| Crystal | Space group | Method | Result |
|---|---|---|---|
| tetragonal Al5P2AsBi2 | I-4m2, #119 | mBEEF | cell volume V 499.9 Å³; number of formula units Z 2; volume per atom 25.00 Å³ |
| orthorhombic W-Ru-Ag compound WRu2Ag | Ama2, #40 | HSE06 hybrid DFT | cell volume V 232.6 Å³; number of formula units Z 4 |
| tetragonal Sr-La-Cu-Al compound SrLaCu2Al12 | I4/mmm, #139 | PET-OMAD-S (machine-learned potential) | cell volume V 608.7 Å³; number of atoms in the cell 32 |
| LuVB4 | Cmmm | r2SCAN meta-GGA | cell volume V 229.9 Å³; number of atoms in the cell 24 |